Simulation summary

## Ca2PtGaO6 (P21/c, monoclinic)
r2SCAN results
second-order elastic constant C46: -5.0 GPa

## YSbO3 (R3m, rhombohedral)
r2SCAN results
second-order elastic constant C11: 151 GPa
second-order elastic constant C12: 93.5 GPa
second-order elastic constant C13: 43.5 GPa
second-order elastic constant C33: 66.0 GPa
second-order elastic constant C44: 19.8 GPa
second-order elastic constant C14: 1.9 GPa

## AuSb2F12 (P-1, triclinic)
r2SCAN+rVV10 results
second-order elastic constant C11: 28.5 GPa
second-order elastic constant C12: 11.4 GPa
second-order elastic constant C13: 16.2 GPa
second-order elastic constant C22: 44.9 GPa
second-order elastic constant C23: 17.3 GPa
second-order elastic constant C33: 41.1 GPa

## TlCuAsO4 (C2/c)
r2SCAN results
second-order elastic constant C11: 33.9 GPa
second-order elastic constant C12: 28.6 GPa
second-order elastic constant C13: 6.2 GPa
second-order elastic constant C22: 89.4 GPa
second-order elastic constant C23: 23.8 GPa
second-order elastic constant C33: 34.0 GPa

## HfCoRu2B (P4/mmm)
r2SCAN results
second-order elastic constant C11: 479 GPa
second-order elastic constant C12: 120 GPa
second-order elastic constant C13: 110 GPa
second-order elastic constant C33: 450 GPa
second-order elastic constant C44: 102 GPa
second-order elastic constant C66: 132 GPa

## La5InTe8 (I-4, tetragonal)
r2SCAN+rVV10 results
second-order elastic constant C11: 96.8 GPa
second-order elastic constant C12: 24.1 GPa
second-order elastic constant C13: 27.0 GPa
second-order elastic constant C33: 102 GPa
second-order elastic constant C44: 22.2 GPa
second-order elastic constant C66: 18.7 GPa

## Zr4CON2 (P2/m, monoclinic)
r2SCAN results
second-order elastic constant C46: 33.4 GPa

## La4AgTe2Se (P2/m, monoclinic)
r2SCAN+rVV10 results
second-order elastic constant C46: 17.0 GPa

## P4S3 (Pnma, orthorhombic)
r2SCAN+rVV10 results
second-order elastic constant C44: 3.5 GPa
second-order elastic constant C55: 10.3 GPa
second-order elastic constant C66: 4.9 GPa

## ScMgZn3 (Cmcm)
r2SCAN results
second-order elastic constant C44: 57.7 GPa
second-order elastic constant C55: 43.2 GPa
second-order elastic constant C66: 31.5 GPa

## CrSnF4 (C2/c, monoclinic)
r2SCAN+U results
second-order elastic constant C11: 55.0 GPa
second-order elastic constant C12: 22.3 GPa
second-order elastic constant C13: 23.7 GPa
second-order elastic constant C22: 61.1 GPa
second-order elastic constant C23: 19.9 GPa
second-order elastic constant C33: 63.9 GPa

## Ba2BS6 (P21/c)
r2SCAN+rVV10 results
second-order elastic constant C11: 52.9 GPa
second-order elastic constant C12: 19.8 GPa
second-order elastic constant C13: 18.1 GPa
second-order elastic constant C22: 59.3 GPa
second-order elastic constant C23: 22.0 GPa
second-order elastic constant C33: 55.7 GPa

## Nb2Rh2In (P4/mbm)
r2SCAN results
second-order elastic constant C11: 250 GPa
second-order elastic constant C12: 172 GPa
second-order elastic constant C13: 145 GPa
second-order elastic constant C33: 310 GPa
second-order elastic constant C44: 71.8 GPa
second-order elastic constant C66: 60.1 GPa

## C5H4N2O7U (P21/c)
r2SCAN+rVV10 results
second-order elastic constant C44: 27.7 GPa
second-order elastic constant C55: 23.6 GPa
second-order elastic constant C66: 15.5 GPa
second-order elastic constant C15: -17.2 GPa
second-order elastic constant C25: -14.3 GPa
second-order elastic constant C35: -12.2 GPa

## Y2ScGa9 (P4/mmm)
r2SCAN results
second-order elastic constant C11: 131 GPa
second-order elastic constant C12: 46.8 GPa
second-order elastic constant C13: 47.7 GPa
second-order elastic constant C33: 130 GPa
second-order elastic constant C44: 39.9 GPa
second-order elastic constant C66: 39.0 GPa

## Ba5MnN5 (C2/m, monoclinic)
r2SCAN results
second-order elastic constant C46: -0.9 GPa

## NdOsO4 (Pna21, orthorhombic)
r2SCAN results
second-order elastic constant C44: 95.7 GPa
second-order elastic constant C55: 79.0 GPa
second-order elastic constant C66: 52.5 GPa

## UReB3 (P63/mmc, hexagonal)
r2SCAN results
second-order elastic constant C11: 532 GPa
second-order elastic constant C12: 107 GPa
second-order elastic constant C13: 112 GPa
second-order elastic constant C33: 527 GPa
second-order elastic constant C44: 174 GPa

## Tb6Mn23 (Fm-3m, cubic)
r2SCAN results
second-order elastic constant C11: 143 GPa
second-order elastic constant C12: 29.6 GPa
second-order elastic constant C44: 59.3 GPa

## BiSc2SbO8 (Cmmm, orthorhombic)
r2SCAN results
second-order elastic constant C44: 76.3 GPa
second-order elastic constant C55: 111 GPa
second-order elastic constant C66: 35.3 GPa

## huntite-type YGa3(BO3)4
r2SCAN results
second-order elastic constant C11: 370 GPa
second-order elastic constant C12: 213 GPa
second-order elastic constant C13: 109 GPa
second-order elastic constant C33: 248 GPa
second-order elastic constant C44: 57.1 GPa
second-order elastic constant C14: 20.8 GPa

## BaAl2Si2O8 (P21/c, monoclinic)
r2SCAN results
second-order elastic constant C44: 46.7 GPa
second-order elastic constant C55: 39.0 GPa
second-order elastic constant C66: 46.1 GPa
second-order elastic constant C15: -2.7 GPa
second-order elastic constant C25: -2.5 GPa
second-order elastic constant C35: 1.2 GPa

## C24H20N2O10Pb2 (P-1)
r2SCAN+rVV10 results
second-order elastic constant C11: 41.8 GPa
second-order elastic constant C12: 6.6 GPa
second-order elastic constant C13: 19.2 GPa
second-order elastic constant C22: 40.8 GPa
second-order elastic constant C23: 6.6 GPa
second-order elastic constant C33: 23.2 GPa

## Pd6Pt2Bi (C2/m)
r2SCAN results
second-order elastic constant C44: 45.5 GPa
second-order elastic constant C55: 68.7 GPa
second-order elastic constant C66: 63.4 GPa
second-order elastic constant C15: -0.7 GPa
second-order elastic constant C25: 0.8 GPa
second-order elastic constant C35: 1.2 GPa